La2Pd4CuSi3 (lanthanum palladium copper silicide) in P-4m2, #115; r2SCAN; La-site Vzz: -4.43 ×10²¹ V/m²; electric field gradient asymmetry η at the lanthanum nucleus: 0.02; abs(CQ) for La: 22.1 MHz; highest La NQR frequency: 4.73 MHz; Cu-site Vzz: 4.47 ×10²¹ V/m²; electric field gradient asymmetry η at the copper nucleus: 0.00
Ca3UO6 in P21/c; r2SCAN; mean Bader effective charge QB of Ca: 1.60 e; mean Bader effective charge QB of U: 2.93 e; mean Bader effective charge QB of O: -1.29 e
Y2AlTeSeBr3Cl2 in Pcc2, #27; r2SCAN; rigidity modulus: 5 GPa; E: 14 GPa
manganese telluride (MnTe) in Cmc21, #36, -1.2% equibiaxial strain in (100); SevenNet-0+D3(BJ) (machine-learned potential) (remark: doubtful); strain energy Es: 1.296 meV per atom; direction-averaged in-plane stress σip (positive for tension): -0.535 GPa
PbPdPaSe3 in P21/m; r2SCAN+rVV10; enthalpy of formation: -1.0 eV/atom
Y5Sb4S in I4/m, #87; r2SCAN+rVV10 (remark: metallic, and in good metals electrons carry most of the heat); B/G: 1.58; speed of sound (longitudinal): 4.75 km/s; transverse acoustic velocity: 2.78 km/s; average sound velocity: 3.09 km/s; characteristic Debye temperature Θ: 303 K; κph,min: 0.63 W/m·K
ZrZnSb2 in Amm2; r2SCAN; shortest Zn–Sb bond length: 2.70 Å; shortest Zr–Zn bond length: 2.92 Å
ZrNb3 intermetallic in Immm, #71; r2SCAN; electron occupation of the 4d subshell per zirconium atom: 3.0; DOS-weighted average of E − EF over occupied Zr 4d states: -1.56 eV; electron occupation of the 4d subshell per niobium atom: 4.3; DOS-weighted average of E − EF over occupied Nb 4d states: -1.54 eV
MgBe2Te3 (magnesium beryllium telluride) in Cc, #9, valence-band holes; HSE06 with spin–orbit coupling; thermoelectric power (TEP) at 600 K with doping of 1e+18 per cubic centimetre: 562 μV/K; thermoelectric power (TEP) at 600 K with doping of 1e+19 per cubic centimetre: 366 μV/K; thermoelectric power (TEP) at 600 K with doping of 1e+20 per cubic centimetre: 185 μV/K; thermoelectric power (TEP) at 600 K with doping of 1e+21 per cubic centimetre: 63 μV/K
Tl4SClF in P21/m, #11; r2SCAN+rVV10; E_hull: 69 meV per atom; cohesion energy: 3.10 eV/atom; D_calc: 7.72 g/cm³; formation energy per atom including spin-orbit coupling: -0.917 eV/atom
CdAmTiSbO7 in Imma, #74; r2SCAN; magnetisation μ0M: 0.51 T
C26H34N2O4 in P1, #1; r2SCAN+rVV10; electron occupation of the 2p subshell per carbon atom: 2.9; occupied C 2p band center relative to the valence band maximum: -4.19 eV; electron occupation of the 1s subshell per hydrogen atom: 0.7; occupied H 1s band center relative to the valence band maximum: -4.60 eV; electron occupation of the 2p subshell per oxygen atom: 4.4; occupied O 2p band center relative to the valence band maximum: -3.18 eV